At the r²SCAN+rVV10 level, the (110) face of monoclinic sulfur(VI) fluoride shows a surface energy of 0.11 J/m².
According to PBEsol with spin–orbit coupling, YPtIn [P-62m] has a plasma energy (a) of 2.7 eV and a plasma energy (c) of 4.4 eV.
According to AM05, Mn2Al3Si3O11(OH)3 [P2_1/m, #11] has an elastic constant C33 of 263 GPa, an elastic constant C44 of 56.3 GPa and an elastic constant C66 of 86.2 GPa.
According to r2SCAN, LaSc2Zn3 [P4/mmm] has a unscreened plasma energy of free electrons of 3.41 eV, a least unscreened plasma energy over polarisations of 2.38 eV, a lowest plasmon of 12.44 eV, a sunlight absorbed by an opaque piece of 42 %, a daylight through a 10 nm film of 23 % and a width of hyperbolic range of 0.00 eV.
At the r²SCAN+rVV10 level, Mn3CoP3 [Cmc2_1, #36] shows a largest atomic moment of 3.42 μB, a magnetisation of 0.00 T, a size of the spin polarisation at Fermi level of 0.00 % and a lead of parallel spins over the best other order of -64 meV per magnetic atom.
At the HSE06 level, Ti3W2O12 [Pbcn, #60] shows an energy of formation of -2.62 eV per atom.
At the r²SCAN with HSE06 band edges level, the point defect V(H) in K4(H2P2O7)2·H2O [C2/c, #15] (8f site, fractional coordinates 0.09, 0.3, 0.65) (remark: further charges may be stable) shows a unpaired electrons (charge 0) of 1 and a unpaired electrons (charge -1) of 0.00.
According to r2SCAN, La3CoAl [C2/m, #12] has a nearest neighbours (La–Co) of 2.36 Å, a nearest neighbours (Al–Al) of 2.63 Å and a nearest neighbours (La–Al) of 3.26 Å.